| Compound | Space group | Theory | Result | experimental value |
|---|---|---|---|---|
| mullite-type Bi2Fe2Ga2O9 | - | r2SCAN+U shifted to the HSE06 gap | refractive index at long wavelengths 2.10; electronic permittivity 4.39; refractive index at 589 nm 2.17; birefringence at long wavelengths 0.012; birefringence at 589 nm 0.013; Abbe number 20 | - |
| Sc2NiPtSb2 | No. 6 | r2SCAN shifted to the HSE06 gap | refractive index at long wavelengths 4.01; electronic permittivity 16.1; refractive index at 589 nm 4.80; birefringence at long wavelengths 0.031; birefringence at 589 nm 0.116; onset of direct absorption at 1 per μm 1.34 eV | - |
| Fr2TlInCl6 | No. 225 | r2SCAN+rVV10 shifted to the HSE06 gap | refractive index at long wavelengths 1.83; electronic permittivity 3.37; refractive index at 589 nm 1.89; Abbe number 20; onset of direct absorption at 1 per μm 4.00 eV; calculated onset above band gap 0.72 eV | - |
| FePO4 | No. 186 | r2SCAN+U shifted to the HSE06 gap | refractive index at long wavelengths 1.54; electronic permittivity 2.38; refractive index at 589 nm 1.58; birefringence at long wavelengths 0.002; birefringence at 589 nm 0.002; Abbe number 18 | FePO4 (phase not stated): refractive index 1.77 (at 589 nm, greatest principal value) |
| Cs2TlIrF6 | Fm-3m | r2SCAN shifted to the HSE06 gap+SOC | refractive index at long wavelengths 1.69; electronic permittivity 2.86; refractive index at 589 nm 1.72; Abbe number 37; onset of direct absorption at 1 per μm 4.40 eV; calculated onset above band gap 0.75 eV | - |
| CsSrScF6 | Imma | r2SCAN shifted to the HSE06 gap | refractive index at long wavelengths 1.46; electronic permittivity 2.12; refractive index at 589 nm 1.46; birefringence at long wavelengths 0.025; birefringence at 589 nm 0.026; Abbe number 86 | - |
| Cu2AmO2(PO4)2 | No. 12 | r2SCAN shifted to the HSE06 gap | refractive index at long wavelengths 1.91; electronic permittivity 3.63; refractive index at 589 nm 1.99; birefringence at long wavelengths 0.223; birefringence at 589 nm 0.235; onset of direct absorption at 1 per μm 2.82 eV | - |
| BiScIn2S6 | P21/m | r2SCAN shifted to the HSE06 gap+SOC | refractive index at long wavelengths 2.74; electronic permittivity 7.49; refractive index at 589 nm 3.08; birefringence at long wavelengths 0.152; birefringence at 589 nm 0.228; onset of direct absorption at 1 per μm 2.41 eV | - |
| ZrGe2F8 | C2/m | r2SCAN+rVV10 shifted to the HSE06 gap | refractive index at long wavelengths 1.65; electronic permittivity 2.71; refractive index at 589 nm 1.67; birefringence at long wavelengths 0.052; birefringence at 589 nm 0.058; Abbe number 38 | - |
| Tl3Sc2CrS6 | C2/m | r2SCAN shifted to the HSE06 gap | refractive index at long wavelengths 2.94; electronic permittivity 8.65; refractive index at 589 nm 3.45; birefringence at long wavelengths 0.105; birefringence at 589 nm 0.173; onset of direct absorption at 1 per μm 1.91 eV | - |
| Ba2CeTcO6 | No. 225 | r2SCAN shifted to the HSE06 gap | refractive index at long wavelengths 2.28; electronic permittivity 5.19; refractive index at 589 nm 2.43; onset of direct absorption at 1 per μm 2.71 eV; calculated onset above band gap 0.36 eV; onset of direct absorption at 10 per μm 3.07 eV | - |
| Fe2SiS4 | Pnma | r2SCAN shifted to the HSE06 gap | refractive index at long wavelengths 2.58; electronic permittivity 6.67; refractive index at 589 nm 2.82; birefringence at long wavelengths 0.068; birefringence at 589 nm 0.034; onset of direct absorption at 1 per μm 2.32 eV | - |